Simulation summary

formula & theory & remark & result \\
\hline
crystalline Ti3ScN4 on amorphous Al2O3 with 4.5 O/nm² between them & r²SCAN & a learned potential made the glass & separated-electrode WF 5.624 eV \\
Ir3Nb/amorphous ZrO2 & r²SCAN & a learned potential made the glass & separated-electrode WF 4.450 eV; W_sep (unrelaxed) 2.777 J m⁻² \\